DFT (r2SCAN) predicts that orthorhombic Ag6CdMg (space group #25) (spin-orbit: if heavy) has a resistivity at 300 K of a square wire 8 nm wide in r2SCAN, with any correction for spin-orbit coupling of 14.4 μΩ cm.